- LiAgBi2O6 (#146): SevenNet-l3i5 (machine-learned potential) cell volume (hexagonal axes, 30 atoms) 424.3 Å³
- Pd2Ni3GeSi3 (#38): DFT-r2SCAN cell volume (18 atoms) 232.7 Å³
- Y3CoGa3Ge2 (P-62m): DFT-r2SCAN cell volume 171.6 Å³, number of atoms in the cell 9
- Cu3NbTe2S2 (Cmm2): DFT-r2SCAN cell volume 375.8 Å³, number of formula units Z 2
- Mg8Se2S5Cl2 (#71): r²SCAN+rVV10 cell volume 645.3 Å³, number of atoms in the cell 34, volume per atom 18.98 Å³
- NbMoN2 (P63/mmc): optB88-vdW cell volume (8 atoms) 84.74 Å³, volume per atom 10.59 Å³
- Pt2MnSi (I4/mmm): DFT-r2SCAN cell volume 114.6 Å³, number of atoms in the cell 8, volume per atom 14.33 Å³
- In5AlP4As2 (P3m1): GFN1-xTB (tight binding) cell volume 309.9 Å³, number of formula units Z 1
- Cu2AsF (#1): r²SCAN+rVV10 cell volume (Z = 18) 1018 Å³, volume per atom 14.14 Å³
- Mo (#72): MACE-MPA-0 (machine-learned potential) cell volume 194.5 Å³, number of atoms in the cell 12
- Hg4BClF3 (#1): r²SCAN+rVV10 cell volume (Z = 1) 187.7 Å³
- MgCdVO4 (#8): DFT-PBEsol cell volume 170.2 Å³, number of formula units Z 2, volume per atom 12.16 Å³
- FeTi3O8 (#65): r²SCAN+U cell volume (Z = 2) 249.6 Å³
- Pb2GeSiTe8 (#12): DFT-PBEsol cell volume 793.1 Å³, number of formula units Z 2
- HfNb2Zr2N5 (#8): SevenNet-0 (machine-learned potential) cell volume 235.3 Å³, number of formula units Z 2
- VCu (#221): BLYP cell volume 27.13 Å³, number of formula units Z 1, volume per atom 13.56 Å³